| compound | symmetry | case | theory | remark | result |
|---|---|---|---|---|---|
| Ir7Sn4B3 | P6_3/m, hexagonal | - | DFT-r2SCAN | metallic, and in good metals electrons carry most of the heat | K/G 2.54; longitudinal sound velocity 4.75 km s⁻¹; transverse sound velocity 2.41 km s⁻¹; mean sound velocity vm 2.71 km s⁻¹; Debye temperature (ΘD) 326 K; minimum phonon thermal conductivity 0.87 W m⁻¹ K⁻¹ |
| Cu2Mn(PO4)2 | P1 | - | r2SCAN+U shifted to the HSE06 gap | - | E_onset (direct absorption, α = 1/μm) 2.79 eV; calculated absorption onset relative to the band gap 0.03 eV; E_onset (direct absorption, α = 10/μm) 2.80 eV; α at 589 nm (direct transitions only) 0.00 per μm; ideal solar conversion efficiency of a 0.5 micron thick PV cell without phonon-assisted absorption 6.5 % |
| Ti4PdAu | P4/mmm, tetragonal | - | DFT-r2SCAN | - | shear modulus μ 54.4 GPa; elastic modulus 145 GPa; transverse contraction ratio 0.34; mass per unit volume 8.31 g/cc; bulk modulus under hydrostatic loading 147 GPa; universal elastic anisotropy (AU) 2.4 |
| ScTa2Ga4 | I4/mmm, tetragonal | - | HSEsol | without LO-TO splitting | top zone-centre optical mode 286 cm⁻¹ |
| monoclinic Ga2O3 | - | vacancy on the Ga sublattice complexed with Ga-site Ca | PBE0 | Ca_Ga–v_Ga(-3) may not be converged; Ca_Ga–v_Ga can rearrange into a lower defect | metastable (2−/3−) level relative to the valence band maximum 2.82 eV |
| BaSrZn3 | Cmcm, orthorhombic | - | r2SCAN+rVV10 | - | calculated band gap 0.00 eV |
| W2RuPt | Pmmm, orthorhombic | - | DFT-HSE06 | - | calculated band gap 0.00 eV |
| Fm-3m Al(111)/Pnma NiSi(111) | - | - | r2SCAN+rVV10 | - | work of interfacial separation 3.06 J/m^2; shortest interfacial contact distance 2.26 Å; work function of Al minus that of NiSi -0.39 eV |
| Ti5VCo4 | P4/mmm, tetragonal | - | DFT-r2SCAN | - | CIELAB lightness L* 76; CIELAB red-green coordinate a* 1; b* (CIELAB color) -3; chroma C* 4 |
| Ba2CaS3 | P-3m1 | electrons | HSE06 + SOC | - | thermopower at 900 K for a doping level of 1e+18 cm⁻³ -642 uV/K; thermopower at 900 K for a doping level of 1e+19 cm⁻³ -444 uV/K; thermopower at 900 K for a doping level of 1e+20 cm⁻³ -250 uV/K; thermopower at 900 K for a doping level of 1e+21 cm⁻³ -86 uV/K |
| Ta4Co5As5 | I-4, tetragonal | As-site Ge, site 8g at 0.09 0.21 0.75 | DFT-HSE06 | - | (+/0) level relative to the valence band maximum 0.96 eV; donor ionization energy (+/0) 0.92 eV; acceptor ionization energy (0/−) 1.13 eV; (0/−) level's depth below the conduction band minimum 0.76 eV |
| Bi | Pmmn, orthorhombic | - | r2SCAN+rVV10 | - | Bi 6s contribution to N(EF) in states per eV per Bi atom 0.019; Bi 6p contribution to N(EF) in states per eV per Bi atom 0.16 |